Computed values

crystal & symmetry & method & result \\
\hline
AlGaFe & I4mm & DFT (r2SCAN) & cell volume 75.04 Å³; number of formula units Z 2; volume per atom 12.51 Å³ \\
ZrTiCrN$_3$ & Imm2 & DFT (PBE) & volume of the unit cell 123.7 Å³; number of atoms in the cell 12 \\
Ru$_2$LaBaGe$_2$ & P4mm & hybrid DFT (HSE06) & unit cell volume 150.5 Å³; number of atoms in the cell 6 \\
Co$_3$Ce$_2$Si & R$\bar{3}$m & DFT (PBE) & unit cell volume (hexagonal axes, 18 atoms) 276.1 Å³ \\
Mg$_2$SbN & R$\bar{3}$m & SCAN+rVV10 & volume of the unit cell (hexagonal axes, Z = 3) 197.2 Å³ \\
ZnPbSeTe & P3m1 & PET-OMat-S (machine-learned potential) & cell volume V 135.2 Å³; number of formula units Z 1; volume per atom 33.80 Å³ \\
HfS (hafnium monosulfide) & P6$_3$/mmc & hybrid DFT (HSE06) & volume of the conventional unit cell 67.38 Å³; number of formula units Z 2 \\
Sn5PbTe6 & P-31m & DFT (r2SCAN) & unit cell volume 400.5 Å³; number of atoms in the cell 12; volume per atom 33.37 Å³ \\
NiTiMg$_2$H$_6$ & P4/mmm & r²SCAN+rVV10 & conventional cell volume (Z = 1) 79.90 Å³ \\
Li4Mn(BO3)2 & Pnnm & r²SCAN+U & unit cell volume 240.5 Å³; number of atoms in the cell 26 \\
Ca2Ni3As & R-3m & DFT (r2SCAN) & cell volume (hexagonal axes, Z = 3) 285.8 Å³ \\
Ni$_4$Pt$_3$ & R3 & r²SCAN+rVV10 & unit cell volume (hexagonal axes, 21 atoms) 266.8 Å³ \\
cubic barium fluoride & Fm$\bar{3}$m & r²SCAN-L & cell volume (Z = 4) 236.8 Å³; volume per atom 19.73 Å³ \\
AlGa$_2$PAs$_2$ & P3m1 & DFT (r2SCAN) & conventional cell volume (Z = 1) 131.7 Å³ \\
Ga$_3$FeHf$_2$ & P6$_3$/mmc & DFT (r2SCAN) & volume of the conventional unit cell (12 atoms) 191.9 Å³ \\
cubic aluminum antimonide & - & DFT (r2SCAN) & unit cell volume 236.4 Å³; number of formula units Z 4; volume per atom 29.55 Å³ \\